Computed values

Task: estimate the HSE result for trigonal RbNaIrCl6 (P312).
Answer: calculated band gap 1.41 eV

Task: estimate the HSE result for Ba2YCu3O6F (Pmmm).
Answer: calculated band gap 2.58 eV

Q: What does DFT-LDA give for cubic MgCu4In (F-43m)?
A: The calculated band gap is 0.00 eV.

In the lab, Tl3TaS4 (I-43m) shows a band gap of 2.6 eV.
Q: What does QSGW with the vertex give for cubic Tl3TaS4 (I-43m) (on the r2SCAN+rVV10 structure)?
A: The calculated band gap is 3.80 eV.